Simulation summary

Formula; Space group; System; expt.; Theory; Remark; Result
tetragonal Ga₃La₂Pt₄Zr; #115; -; -; DFT (r2SCAN); -; "reflectance (450 nm) 42 %; reflectance (550 nm) 50 %; reflectance (633 nm) 48 %; reflectance (650 nm) 48 %"
TiCrMnC; P4/mmm; double counting: fixed, bands: r2scan, kelvin: 600; -; r²SCAN+DMFT at 600 K with a fixed double counting, paramagnetic; -; "paramagnet's gap by DMFT 0.0 eV; paramagnet's largest lasting local moment along one axis by DMFT 1.03 μB; largest instantaneous local moment along one axis by DMFT 2.24 μB"
orthorhombic ordered In₁.₅Al₀.₅F₃; #71; -; -; DFT (r2SCAN); -; "energy above hull 86 meV/atom; cohesive energy 4.19 eV/atom; density 4.53 g/cm³"
tetragonal AuIrTa₂; #123; -; -; DFT (r2SCAN); -; "colour CIELAB (L*) 78; colour CIELAB (a*) 1; colour CIELAB (b*) 1; colour CIELAB (C*) 1"
monoclinic BaGaNbO₅; #15; -; -; DFT (r2SCAN); elastically unstable; density 5.45 g/cm³
Gd2ReO5; P4/n; -; -; DFT (r2SCAN); without LO-TO splitting; highest zone-center phonon frequency 780 cm-1
tetragonal perovskite O₃SrZr; -; mobile electrons; -; HSE06 with spin–orbit coupling; -; "Seebeck coefficient at 300 K (doping 1e+18 per cm³) -537 μV/K; Seebeck coefficient at 300 K (doping 1e+19 per cm³) -342 μV/K; Seebeck coefficient at 300 K (doping 1e+20 per cm³) -165 μV/K; Seebeck coefficient at 300 K (doping 1e+21 per cm³) -52 μV/K"
rhombohedral AuO₂Sc; #166; -; -; DFT (r2SCAN); -; "mean linear thermal expansion at 300 K in the full quasi-harmonic approximation by r2SCAN 5.8 10⁻⁶/K; share of the positive part of the expansion at 300 K that modes with a negative Grüneisen parameter cancel, by r2SCAN 12 %; ratio of the lattice thermal conductivity to the linear expansion at 300 K in r2SCAN 3.13 MW/m"
hafnon (HfO₄Si); -; (Hᵢ + V_O) complex; -; hybrid DFT (HSE06); shallow levels aren't counted; "highest stable charge 3 e; lowest stable charge -3 e"
cubic Ag₂MgSc; #225; using the MgScCu₂ cell parameters; -; DFT-PBEsol; -; phonon-limited resistivity at 300 K 10 μΩ cm
NaSr2OsO6; P21/c; -; -; DFT (r2SCAN); -; bulk modulus 85 GPa
tetragonal AuInSn; #129; -; -; PET-OMAD-S (machine-learned potential); -; "elastic constant C44 18.32 GPa; Poisson's ratio (Hill average) 0.400"
tetragonal GaSe₂Tl; #140; -; GaSe2Tl (C2/c): band gap = 1.93 eV (indirect); hybrid DFT (HSE06); -; theoretical band gap 0.9 eV
orthorhombic FeCm₂SbO₇; #74; -; -; r²SCAN+U shifted to the HSE06 gap; -; "onset of direct absorption at 1 per μm 3.54 eV; theoretical onset above band gap 0.36 eV; onset of direct absorption at 10 per μm 4.20 eV; direct absorption at 589 nm 0.00 per μm; efficiency of an ideal solar cell 0.5 μm thick by direct absorption 1.0 %"
tetragonal Au₂Mg₃Pt; #123; -; -; MACE-MPA-0 (machine-learned potential); -; "shear modulus (Hill average) 24.28 GPa; Young's modulus (Hill average) 66.37 GPa; elastic constant C11 94.11 GPa; elastic constant C12 78.35 GPa; elastic constant C13 78.96 GPa; elastic constant C33 88.61 GPa"
cubic Co₃IrSb₄Ti₄; #215; -; -; RS-DDH; -; "theoretical smallest direct gap 0.984 eV; median energy of the optical transitions 3.205 eV"
trigonal AgAl₂Hf₂Ni₃; #156; -; -; DFT (r2SCAN); -; "reflectance (450 nm) 48 %; reflectance (550 nm) 45 %; reflectance (633 nm) 41 %; reflectance (650 nm) 40 %"
anatase TiO2; I41/amd; Mg on Ti's site next to a vacancy of O; -; hybrid DFT (HSE06); "Mg_Ti–v_O(+2) is lower with its parts further apart; the host may rearrange around Mg_Ti–v_O(+2); the host may rearrange around Mg_Ti(+2)"; binding energy (positive if they attract) (Fermi level at the host's own trapped hole's level) -0.15 eV
orthorhombic Cs₃H₇Os; #42; -; -; DFT (r2SCAN); -; "electron mass (along b) 0.28 m_e; electron mass (along a) 1.3 m_e; electron mass (along c) 1.6 m_e"
rhombohedral Li₄PmSe₈Tm₃; #166; -; -; DFT (r2SCAN); -; "nearest neighbours (Li–Se) 2.78 Å; nearest neighbours (Tm–Se) 2.82 Å; nearest neighbours (Pm–Se) 2.90 Å"
hexagonal AgDy₃GeS₇; #173; point defect V_S, Wyckoff site 6c, atomic coordinates 0.1, 0.58, 0.65; -; r²SCAN with HSE06 band edges; further charges may be stable; "zero phonon line (electron capture at charge +2) 1.64 eV; relaxation energy (electron capture at charge +2) 1.10 eV; mean phonon energy (electron capture at charge +2) 10 meV; lower bound on the Huang Rhys factor (electron capture at charge +2) 107.9; classical barrier to nonradiative capture (electron capture at charge +2) 0.06 eV"
monoclinic B₂Ba₂CaO₆; #12; (112̄)-oriented surface, terminated by O over O and Ba, from the bulk band edges; -; hybrid DFT (HSE06); -; surface electron affinity -0.2 eV
triclinic C₂₆H₃₀Co₂N₁₆O₆; #2; -; -; r²SCAN+rVV10; -; "energy above hull 272 meV/atom; cohesive energy 4.79 eV/atom; density 1.69 g/cm³"
tetragonal O₆Ta₂Ti; #136; -; -; r²SCAN+U+rVV10; -; "largest atomic moment 1.12 μB; magnetisation 0.00 T; lead of parallel spins over the best other order -15 meV per magnetic atom"
Gd2ZnO4; C2/m; (311) surface, ending in Gd2ZnO over 3 O, from the bulk band edges; -; DFT (r2SCAN); -; surface electron affinity 1.6 eV
HfNI/BiITe van der Waals heterostructure; -; -; -; r²SCAN+rVV10 with HSE06 band edges; -; electron barrier from the lower sheet into the upper 0.740 eV
orthorhombic Ge₂HfNi₂V; #25; 2/2 superlattice; -; DFT-PBEsol; -; "reflectance at 589 nm 49.11 %; refractive index at 589 nm 3.649; extinction coefficient at 589 nm 2.659; refractive index at 193 nm 1.708; extinction coefficient at 193 nm 2.329"
cubic Cl₆Cs₂Pd; #225; -; -; Boltzmann equation in r²SCAN+rVV10; -; "share of the lattice thermal conductivity that is tunnelling between modes at 300 K by the Boltzmann equation in r2SCAN 8.83 %; ratio of the best direction's lattice thermal conductivity to the worst's at 300 K by the Boltzmann equation in r2SCAN 1.00; lattice thermal conductivity in its worst direction at 300 K by the Boltzmann equation in r2SCAN 1.09 W/(m K); mean width of the phonons, as a share of their frequency, at 300 K by the Boltzmann equation in r2SCAN 4.63 %; mean lattice thermal conductivity in r2SCAN with dispersion forces at 300 K 1.1 W/(m K)"
trigonal As₆Co₂₀Cs; #164; -; -; DFT (r2SCAN); -; volume 14 Å³/atom
CuAgAuGa; F-43m; -; -; DFT (r2SCAN); -; "absorption of a small sphere in water (400 to 700 nm) 25 μm²/μm³; absorption of a small sphere in water (700 to 1350 nm) 1.0 μm²/μm³"
InAl2P3; I-4m2; +1% biaxial strain in the (001) plane; -; DD-PBE0; -; theoretical band gap 2.2 eV
orthorhombic Ca₂MnRh₂; #71; -; -; DFT (r2SCAN); -; net magnetic moment 0.0 μB/atom